The 121Sb Mössbauer spectrum of O6 Sb2 U1 (space group C2/m) was studied in r²SCAN+rVV10, where its isomer shift against InSb (Sb) equals -4.03 mm/s, its quadrupole coupling (Sb) equals 16.62 mm/s, its field gradient Vzz (Sb) equals -37.9 ×10²¹ V/m² and its field gradient's asymmetry (Sb) equals 0.22. The 121Sb Mössbauer spectrum of Hf1 In1 O6 Sb1 (space group P-31c) was studied in DFT (r2SCAN), where its isomer shift against InSb (Sb) equals 8.25 mm/s, its quadrupole coupling (Sb) equals -1.52 mm/s, its field gradient Vzz (Sb) equals 3.46 ×10²¹ V/m² and its field gradient's asymmetry (Sb) equals 0.00. The 121Sb Mössbauer spectrum of B1 S4 Sb1 Sn1 (space group P2_1) was studied in r²SCAN+rVV10, where its isomer shift against InSb (Sb) equals -5.08 mm/s, its quadrupole coupling (Sb) equals 9.68 mm/s, its field gradient Vzz (Sb) equals -22.1 ×10²¹ V/m² and its field gradient's asymmetry (Sb) equals 0.18. The 121Sb Mössbauer spectrum of As1 Hf1 Sb1 Ti1 (space group P6_3mc) was studied in DFT (r2SCAN), where its isomer shift against InSb (Sb) equals 1.39 mm/s, its quadrupole coupling (Sb) equals 1.84 mm/s, its field gradient Vzz (Sb) equals -4.19 ×10²¹ V/m² and its field gradient's asymmetry (Sb) equals 0.00. The 121Sb Mössbauer spectrum of Pd1 Pt1 Sb1 (space group Pnma) was studied in DFT (r2SCAN), where its isomer shift against InSb (Sb) equals 0.96 mm/s, its quadrupole coupling (Sb) equals -7.02 mm/s, its field gradient Vzz (Sb) equals 16.0 ×10²¹ V/m² and its field gradient's asymmetry (Sb) equals 0.19. Within DFT (r2SCAN), the 121Sb Mössbauer spectrum of CoFeSbO6 (space group P-31c) is found to have an isomer shift against InSb (Sb) of 7.49 mm/s, a quadrupole coupling (Sb) of -2.62 mm/s, a field gradient Vzz (Sb) of 5.97 ×10²¹ V/m² and a field gradient's asymmetry (Sb) of 0.00. The 121Sb Mössbauer spectrum of Cu1 Pd1 Sb2 (space group P-3m1) was studied in DFT (r2SCAN), where its isomer shift against InSb (Sb) equals -1.30 mm/s, its quadrupole coupling (Sb) equals -2.45 mm/s, its field gradient Vzz (Sb) equals 5.60 ×10²¹ V/m² and its field gradient's asymmetry (Sb) equals 0.00. Within DFT (r2SCAN), the 121Sb Mössbauer spectrum of half-Heusler TiFeSb is found to have an isomer shift against InSb (Sb) of 2.77 mm/s and a quadrupole coupling (Sb) of 0.00 mm/s. Within r²SCAN+rVV10, the 121Sb Mössbauer spectrum of Ba3 Ca2 Sb3 (space group P6_3/mcm) is found to have an isomer shift against InSb (Sb) of 1.06 mm/s, a quadrupole coupling (Sb) of 5.71 mm/s, a field gradient Vzz (Sb) of -13.0 ×10²¹ V/m² and a field gradient's asymmetry (Sb) of 0.45. The 121Sb Mössbauer spectrum of Bi1 Cd2 Cs1 K1 Sb1 (space group P3m1) was studied in r²SCAN+rVV10, where its isomer shift against InSb (Sb) equals 0.76 mm/s, its quadrupole coupling (Sb) equals 9.39 mm/s, its field gradient Vzz (Sb) equals -21.4 ×10²¹ V/m² and its field gradient's asymmetry (Sb) equals 0.00. Within r²SCAN+rVV10, the 121Sb Mössbauer spectrum of AuSbTe (space group C2/c) is found to have an isomer shift against InSb (Sb) of -2.90 mm/s, a quadrupole coupling (Sb) of 6.36 mm/s, a field gradient Vzz (Sb) of 14.5 ×10²¹ V/m² and a field gradient's asymmetry (Sb) of 0.99. The 121Sb Mössbauer spectrum of LiPb2SbS4 (space group Imma) was studied in DFT (r2SCAN), where its isomer shift against InSb (Sb) equals -8.03 mm/s, its quadrupole coupling (Sb) equals 3.42 mm/s, its field gradient Vzz (Sb) equals -7.80 ×10²¹ V/m² and its field gradient's asymmetry (Sb) equals 0.03.